Computed values

r2SCAN run on MnCuS2 [No. 122] finished: real dielectric function ε1(633 nm) = 2.7, imaginary part of the dielectric constant at a wavelength of 633 nm = 0.52
HSE06 run on La3Pd2Au3 [Cmcm], (010) surface, 10.5 Å film (remark: doubtful: it includes the strain energy of another functional's geometry) finished: γ_surf = 0.89 J/m^2
r2SCAN run on Al4Ga3P7 [No. 160] finished: mass per unit volume = 3.099 g/cc, mean distance to the closest neighbouring atom = 2.366 Å, lattice constant a = 3.867 Å, c-axis lattice parameter = 66.28 Å, mean bond length between the P site and its 4 nearest neighbours = 2.368 Å
r2SCAN+U run on VGaMgO4 [No. 74] finished: calculated Eg = 1.45 eV
HSE06 run on kieserite-type MgSeO4·H2O [C2/c] finished: calculated Eg = 5.88 eV
r2SCAN run on CrCoAs [Pnma] finished: maximum ρλ over the transport axes = 45.3 ×10⁻¹⁶ Ω m², spin polarization of the current = 100 %
r2SCAN run on Ga5La3O12 [No. 230] finished: closest Ga–O contact distance = 1.86 Å, closest La–O contact distance = 2.45 Å
r2SCAN run on Ge3N4 [No. 220] finished: E(VB) − E(VB−1) = 0.00 eV
r2SCAN run on SrInGe [C2/m] finished: plasma energy ħω_p = 2.68 eV, rms Fermi velocity ⟨v_F²⟩^(1/2) = 6.38 ×10⁵ m/s, λ × ρ0 = 47.9 ×10⁻¹⁶ Ω m², minimum plasma energy ħω_p = 1.89 eV, largest principal plasma frequency = 3.74 eV, resistivity scaling figure of merit ρλ for the best axis = 28.2 ×10⁻¹⁶ Ω m²
HSE06 run on TiMn5O12 [No. 12] finished: formation energy from the elements = -1.88 eV/atom
a fit to the RPA's screening (on r2SCAN's bands) run on chalcopyrite AlAgTe2 finished: inverse screening length μ = 1.15 Å⁻¹
LDA run on GaZnCu2Te4 [No. 39] (remark: doubtful: it includes the strain energy of another functional's geometry) finished: relative energy vs. I-42m ordering = 13.84 meV atom⁻¹
r2SCAN, against HSE06's band edges run on Be2C [No. 225], H interstitial defect (H_i) finished: donor ionisation energy (EC − ED) = 0.38 eV, acceptor CTL w.r.t. VBM = 1.54 eV, depth of the defect's deepest level from the nearer band edge = 0.38 eV, ΔE_form(H_i, q = +1) at the VBM = 2.16 eV
r2SCAN run on ReAuSr2O6 [No. 14] finished: compression modulus = 47 GPa
r2SCAN run on Mn2CaAsN [No. 63] finished: energy above the ground-state hull = 5 meV atom⁻¹, atomisation energy per atom = 4.11 eV/atom, mass per unit volume = 4.98 g/cc
r2SCAN + spin-orbit coupling run on 6R-CaSi2 [No. 166] (remark: The undoped crystal's own electrons and holes change the coefficient by 10 μV/K or more up to 10²¹ per cm³ at 300 K, up to 10²¹ at 600 K and up to 10²¹ at 900 K, and the second set's often at heavier doping and lower temperature too. Those values, of which some even have their sign reversed, hang on the overlap, and on giving electrons and holes the same relaxation time. r2SCAN can close a real gap. HSE06 gives these bands no gap) finished: carrier concentration n = p in the undoped material at 300 K = 1e+21 per cm³, carrier concentration n = p in the undoped material at 600 K = 1e+21 per cm³, carrier concentration n = p in the undoped material at 900 K = 1.1e+21 per cm³